First-principles data

Al₃ZnNb₂ (R3̄m, rhombohedral) / DFT (PBEsol) / cell volume (hexagonal axes) 273.9 Å³ / number of atoms in the cell 18
Ir₂₇Ni₁₈PaTh₈ (P6/mmm, hexagonal) / DFT (r2SCAN) / unit cell volume (54 atoms) 870.5 Å³ / volume per atom 16.12 Å³
Cs2GeF6 (Fm-3m) / DFT (LDA) / volume of the unit cell 646.7 Å³ / number of atoms in the cell 36
Cu2MgSbS4 (I-42m) / DFT (r2SCAN) / volume of the unit cell 340.6 Å³ / number of atoms in the cell 16
magnesium monosulfide (F4̄3m, cubic) / DFT (PBEsol) / cell volume (Z = 4) 180.2 Å³
GaCuV₂ (Ama2, orthorhombic) / SevenNet-0 (machine-learned potential) / conventional cell volume (Z = 4) 215.3 Å³ / volume per atom 13.45 Å³
AlBNAs (P3m1, trigonal) / rev-vdW-DF2 / conventional cell volume 56.14 Å³ / number of formula units Z 1
AgLi₂SiO₄ (I4̄2m, tetragonal) / DFT (r2SCAN) / volume of the conventional unit cell 172.6 Å³ / number of atoms in the cell 16 / volume per atom 10.79 Å³
HfSiGe₂ (P4̄m2, tetragonal) / DFT (PBE) / cell volume V (Z = 1) 101.8 Å³
TcTa₈ (I4/mmm, tetragonal) / r2SCAN+rVV10 / unit cell volume 313.2 Å³ / number of atoms in the cell 18
Rh₆MnTa (P4/mmm, tetragonal) / DFT (PBEsol) / volume of the unit cell (Z = 1) 110.2 Å³
AgAuTeSe3 (P21/m) / r2SCAN+rVV10 / unit-cell volume 299.3 Å³ / number of atoms in the cell 12 / volume per atom 24.94 Å³